DFT results

Within r2SCAN+U+rVV10, Ni2 O5 Zn1 in Pmmn is found to have a plasma energy ħω_p of 1.90 eV, a Fermi-surface rms average of vF of 3.68 ×10⁵ m/s, a ρ0 × λ of 51.7 ×10⁻¹⁶ Ω m², a minimum plasma energy ħω_p of 0.03 eV, a maximum plasma energy ħω_p of 3.05 eV and a resistivity–mean free path product along the best axis of 20.4 ×10⁻¹⁶ Ω m².
Within r2SCAN with HSE06 band edges, interstitial N in NaPO3NH3 in P63 is found to have a 0–0 transition energy for hole capture starting from charge state -1 of 3.67 eV, a relaxation energy for hole capture in charge state -1 of 2.14 eV, a mean phonon energy Eph for capture of a hole by the -1 charge state of 83 meV, a lower bound on the Huang–Rhys factor S for hole capture in charge state -1 of 25.9, a classical energy barrier for hole capture by multiphonon emission at charge -1 of 0.27 eV and a peak emission energy Eem for hole capture at charge -1 (if radiative) of 1.53 eV.
Within r2SCAN+rVV10 with HSE06 band edges, P2/c MgWO4(110) on Fm-3m HfO2(110) is found to have a band offset VBM(film) − VBM(substrate) of -0.91 eV and a band offset CBM(film) − CBM(substrate) of -1.53 eV.
Within BEEF-vdW, a neutral nickel-site vacancy in Ni4 P2 Zr1 in P42/mnm (28-atom simulation cell) is found to have an average DOS within approximately ±0.4 eV of the Fermi level of 0.723 states/eV per atom.
Ni3ZnSi5 in C2/c was studied in DFT (r2SCAN), where its imaginary part of the interband dielectric function at 0.5 eV equals 65, its imaginary part of the interband dielectric function at 0.75 eV equals 33, its imaginary part of the interband dielectric function at 1 eV equals 16, its imaginary part of the interband dielectric function at 1.25 eV equals 9.3, its imaginary part of the interband dielectric function at 1.5 eV equals 7.4 and its imaginary part of the interband dielectric function at 2 eV equals 7.8.
Within HSE06+SOC, p-type transport in As4 Ge1 Si1 Zn2 in I-42m is found to have a largest ratio of power factor to scattering time at 300 K of 7.8 ×10¹⁰ W/(m K² s), a largest ratio of power factor to scattering time at 600 K of 31 ×10¹⁰ W/(m K² s) and a largest ratio of power factor to scattering time at 900 K of 66 ×10¹⁰ W/(m K² s).
Within DFT (r2SCAN), Sr2La2MgTi3O12 in P21/c is found to have an energy spacing of the two uppermost valence bands of 0.00 eV.
Within r2SCAN+rVV10, the luzonite-type In0.75Ga0.25As (210) surface in P-43m (outermost layer half a layer of As, subsurface 2 In and, on the other side, outermost layer half a layer of As, subsurface As and InGa) is found to have a mean surface energy γ of 0.96 J m⁻² and an azimuthally averaged mean surface stress (tensile > 0) of 1.3 N/m.
amorphous Si0.52Al0.48O1.369N0.261 was studied in hybrid DFT (HSE06) (remark: a learned potential made the glass), where its calculated Eg (with band tails) equals 4.803 eV.
Within rVV10, ordered Mg0.4Zn0.6O in R3m (remark: doubtful: it includes the strain energy of another functional's geometry) is found to have an enthalpy of formation of -2.1 eV/atom.
Hf(SeO3)2 (hafnium selenite) in P21/c was studied in DFT (r2SCAN), where its elastic stiffness constant C44 equals 50.7 GPa, its elastic stiffness constant C55 equals 30.3 GPa, its elastic stiffness constant C66 equals 31.1 GPa, its elastic stiffness constant C15 equals 27.2 GPa, its elastic stiffness constant C25 equals 30.8 GPa and its elastic stiffness constant C35 equals 13.7 GPa.
Ga3 Mg1 Rh4 Y2 in P-4m2 was studied in DFT (r2SCAN), where its gallium 4p occupation number per atom equals 2.3 and its centroid of the occupied Ga 4p PDOS (EF = 0) equals -3.05 eV.
Hg1 Se4 Si1 Tl2 in I-42m was studied in a fit to the RPA's screening (on r2SCAN's bands), where its screening parameter μ equals 1.19 Å⁻¹.
Within DFT (r2SCAN), Ge3 Mg1 Ni4 Sr2 in P-4m2 is found to have an imaginary part of the interband dielectric function at 3 eV of 7.2 and an imaginary part of the interband dielectric function at 5 eV of 5.4.
Within DFT (r2SCAN), P2 Pd5 in C2/c (remark: metallic, and in good metals electrons carry most of the heat) is found to have a B/G ratio of 4.77, a longitudinal sound velocity of 4.56 km/s, a transverse sound velocity of 1.85 km/s, an average sound velocity of 2.09 km/s, a ΘD of 253 K and a κ_min of 0.76 W/m·K.
As2 P3 Se9 in P21/c was studied in r2SCAN+rVV10, where its magnetization M equals 0.0 Bohr magnetons per atom.
Within DFT (r2SCAN), Pd12 Sn3 W1 in P4/mmm is found to have a ρ × λ (worst axis) of 60.5 ×10⁻¹⁶ Ω m² and a spin polarisation of the current of 18 %.
Within hybrid DFT (HSE06), Ba1 Ni1 O5 Tm2 in Pnma is found to have an ε∞ of 4.13, an index of refraction of 2.03, a birefringence δ of 0.021, a sub-bandgap reflectance of 0.116 and a clamped-ion polarisability of 14.4 Å³ per formula unit.
Within HSE06@PBE, potassium nitrate-III is found to have a calculated band gap of 5.2 eV.
Within r2SCAN+rVV10, C9H7FO4 in P-1 is found to have a fluorine 2p occupation number per atom of 5.3 and a mean energy of the filled fluorine 2p states measured from the valence band edge of -5.29 eV.
Ba2GaFe3O8 in P3 was studied in LDA+U (remark: not the ground state), where its max. atomic spin moment ms equals 4.142 Bohr magnetons.
Within DFT (r2SCAN), Cr1 Fe2 Ni6 in Fmmm is found to have a mean atomic volume of 11 Å3/atom.
Within CAM-B3LYP, Al1 Cu1 Se4 Ti1 in I-4 is found to have an absorption edge at α = 10 μm⁻¹ of 5.114 eV, a reflectance at 589 nm of 16.58 %, a refractive index at a wavelength of 589 nm of 2.373, a k (589 nm) of 0.000, a refractive index at a wavelength of 193 nm of 2.242 and a k (193 nm) of 1.818.
Hf2CoRu5B2 in P4/mbm was studied in DFT (r2SCAN), where its saturation magnetization equals 0.28 T and its electron spin polarisation at εF equals 8 %.